Simulation summary

Task: estimate the GFN1-xTB (tight binding) result for ordered AgCl$_{0.6}$I$_{0.2}$Br$_{0.2}$ [Imm2, No. 44].
Answer: unit cell volume (20 atoms) 476.8 Å³

Task: estimate the PBEsol result for Ni2GeSi [P21/m].
Answer: unit cell volume 99.83 Å³, number of formula units Z 2 and volume per atom 12.48 Å³

Task: estimate the MACE-MPA-0 (machine-learned potential) result for VW$_{2}$HfO$_{8}$ [P2/m, No. 10].
Answer: unit cell volume 145.7 Å³ and number of atoms in the cell 12

Q: What does r2SCAN+rVV10 give for Mg2PdIn2 [I4/mmm]?
A: The unit cell volume (Z = 6) is 603.9 Å³.

Q: What does r2SCAN+D4 give for ordered Ba$_{0.5}$Ca$_{0.5}$Au [P4/mmm, No. 123]?
A: The unit cell volume (4 atoms) is 107.9 Å³.

Task: estimate the r2SCAN result for VW5Mo2 [I4/mmm].
Answer: unit cell volume (Z = 2) 247.8 Å³

Task: estimate the r2SCAN result for Ta4GaSn2C2 [P-6m2].
Answer: unit cell volume (9 atoms) 154.3 Å³ and volume per atom 17.15 Å³

Q: What does r2SCAN give for In$_{2}$Ti$_{4}$Hf$_{2}$N [I4/mmm, No. 139]?
A: The unit cell volume (Z = 2) is 313.9 Å³.

Task: estimate the r2SCAN result for CdHg4Se4Te [I-4m2].
Answer: unit cell volume (20 atoms) 611.1 Å³

Q: What does r2SCAN give for Sn2PbZrO6 [Fm-3m]?
A: The unit cell volume (40 atoms) is 585.9 Å³ and the volume per atom is 14.65 Å³.

Q: What does r2SCAN give for Sr$_{2}$SSe [P4/mmm, No. 123]?
A: The unit cell volume is 117.2 Å³ and the number of formula units Z is 1.

Task: estimate the PBEsol result for Ga$_{2}$InScO$_{6}$ [P3m1, No. 156].
Answer: unit cell volume (Z = 1) 115.7 Å³ and volume per atom 11.57 Å³

Q: What does r2SCAN give for Cd$_{2}$Ti$_{2}$N [P$\bar{3}$m1, No. 164]?
A: The unit cell volume (Z = 1) is 77.35 Å³ and the volume per atom is 15.47 Å³.

Q: What does MS1 give for Ca$_{4}$TeO$_{3}$ [Pm$\bar{3}$m, No. 221]?
A: The unit cell volume is 161.2 Å³ and the number of formula units Z is 1.

Q: What does SevenNet-0 (machine-learned potential) give for In$_{3}$NP$_{2}$ [P3m1, No. 156]?
A: The unit cell volume (6 atoms) is 135.5 Å³ and the volume per atom is 22.58 Å³.

Task: estimate the r2SCAN result for GaAgSr$_{2}$ [Amm2, No. 38].
Answer: unit cell volume 253.0 Å³, number of atoms in the cell 8 and volume per atom 31.63 Å³